{"compound": "berlinite (AlO₄P)", "measured": "bulk modulus = 36 GPa (berlinite, single crystal, isothermal, pressure derivative assumed 4, static compression)", "method": "r2SCAN+rVV10", "bulk modulus K [GPa]": 37}
{"compound": "Ac₂N₂Te", "space_group": "C2/c", "method": "r²SCAN", "hole effective mass along the b axis [m_0]": 0.34, "hole mass 11° off [101̄] [m_0]": 1.3, "hole mass 29° off [101] [m_0]": 7.3}
{"compound": "AlIr₃Pd₃Pt", "space_group": "C2/c", "method": "PET-OMat-S (machine-learned potential)", "bulk modulus K [GPa]": 232}
{"compound": "P₃S₄SeY₈", "space_group": "R3̄m", "method": "r²SCAN", "visible light transmittance of a 10 nm film [%]": 87, "width of the energy range where the principal components of Re ε differ in sign [eV]": 0.00, "absorptive part ε_2 of the interband dielectric function averaged from 800 to 2500 nm": 9.8}
{"compound": "AgK₃S₈U₃", "space_group": "R3̄m", "method": "r2SCAN+rVV10", "volume [Å3/atom]": 26.9}
{"compound": "Fe₂Nb", "space_group": "I4/mmm", "method": "r2SCAN+rVV10", "volume [Å3/atom]": 13.7}
{"compound": "In₅RbS₈", "space_group": "C2/m", "system": "S-on-In antisite defect, 4i site, fractional coordinates 0.21, 0, 0.84, growth regime where this defect forms most readily", "method": "r2SCAN with HSE06 band edges", "remark": "further charges may be stable", "formation energy (E_F = E_g/2) [eV]": 1.16}
{"compound": "Y₅GeSn₃", "space_group": "Cmce", "system": "chemically disordered alloy", "method": "r²SCAN", "remark": "The cell didn't keep the structure that is given, since it was strained by 4%, so its values are those of a distorted form", "volume [Å3/atom]": 27.4}
{"compound": "MgZrRuCu", "space_group": "P4mm", "method": "GGA-PBEsol", "ρ_0λ along c [10⁻¹⁶ Ω m²]": 10.21, "ν (Hill average)": 0.314, "speed of sound (longitudinal, polycrystalline) [km s⁻¹]": 4.974, "polycrystalline shear wave velocity [km s⁻¹]": 2.590, "Debye temperature Θ_D from the average sound velocity [K]": 341.0}
{"compound": "Fe₃O₃Se₂Sr₂", "space_group": "Pbam", "system": "at T = 300 K", "method": "r²SCAN", "median mean free path of heat-carrying phonons [nm]": 9.0, "thermal-conductivity-weighted median phonon group velocity [km s⁻¹]": 2.4, "median heat-carrier lifetime [ps]": 3.6}
{"compound": "In2Bi", "space_group": "Fmmm", "method": "r2SCAN+rVV10", "density of states at the Fermi level with spin-orbit coupling [per eV per atom]": 0.43}
{"compound": "NaO₅RuSi", "space_group": "C2/c", "method": "r²SCAN", "magnetic moment [Bohr magnetons per atom]": 0.00}